Computed values

orthorhombic BaLaAuS2Se [Cmcm] was studied in PET-MAD-S 1.6 (machine-learned potential), where its unit cell volume (24 atoms) equals 659.4 Å³.

Within PET-OMat-S (machine-learned potential), Mn6FeCoNi4 [I4/mmm] is found to have a unit cell volume of 290.8 Å³, a number of formula units Z of 2 and a volume per atom of 12.12 Å³.

Within LDA, trigonal LiLuTe2 [P-3m1] is found to have a unit cell volume of 101.1 Å³ and a number of formula units Z of 1.

monoclinic SrCaRu4Ga10 [C2/m] was studied in HSE06, where its unit cell volume equals 585.4 Å³ and its number of formula units Z equals 2.

Within PBEsol, ZnGa2O4 [Imma] is found to have a unit cell volume of 288.4 Å³ and a number of atoms in the cell of 28.

Within HISS, orthorhombic MoPdPt [Cmmm] is found to have a unit cell volume of 177.1 Å³, a number of atoms in the cell of 12 and a volume per atom of 14.76 Å³.

trigonal Ge5Te6 [P-31c] was studied in r2SCAN, where its unit cell volume (Z = 2) equals 689.0 Å³ and its volume per atom equals 31.32 Å³.

rhombohedral Ni2Cu2Al3 [R3m] was studied in PBEsol, where its unit cell volume (hexagonal axes) equals 265.0 Å³ and its number of atoms in the cell equals 21.

Within PBEsol, tetragonal TaNb2O6 [P42/mnm] is found to have a unit cell volume of 211.1 Å³ and a number of atoms in the cell of 18.

Within r2SCAN+rVV10, RbTlBeCl4 [P21/m] is found to have a unit cell volume (Z = 2) of 374.4 Å³.

beta-ruthenium tetraphosphide was studied in OFR2, where its unit cell volume (Z = 3) equals 233.1 Å³ and its volume per atom equals 15.54 Å³.

ScHfIrPd [F-43m] was studied in HSE06, where its unit cell volume (Z = 4) equals 280.4 Å³.